First-principles data

BaPb in P1̄, triclinic | SevenNet-0 (machine-learned potential) | shear modulus (VRH average): 8.57 GPa | VRH Young's modulus: 22.61 GPa | Hill-averaged Poisson ratio: 0.319 | longitudinal sound velocity v_l (polycrystalline): 2.154 km/s | transverse wave speed c_T in a polycrystalline solid: 1.110 km/s | Debye temperature from elastic wave velocities: 107.2 K
UFe₄C₄ in I4/m, tetragonal | r²SCAN (remark: doubtful: the cell is unstable against strain in DFT) | shear modulus (VRH average): 92.46 GPa | VRH Young's modulus: 240.8 GPa | elastic tensor component C11: 331.8 GPa | elastic tensor component C12: 146.6 GPa | elastic tensor component C13: 147.8 GPa | elastic tensor component C33: 285.3 GPa
In4NPAs2 in P-4m2 | PBEsol | shear modulus (VRH average): 28.98 GPa | VRH Young's modulus: 76.48 GPa | elastic tensor component C11: 117.8 GPa | elastic tensor component C12: 40.86 GPa | elastic tensor component C13: 56.78 GPa | elastic tensor component C33: 91.48 GPa
CuSiAsO in R3m, rhombohedral | SevenNet-0 (machine-learned potential) | shear modulus (VRH average): 15.70 GPa | VRH Young's modulus: 43.75 GPa | elastic tensor component C11: 93.84 GPa | elastic tensor component C12: 54.71 GPa | elastic tensor component C13: 53.05 GPa | elastic tensor component C33: 104.3 GPa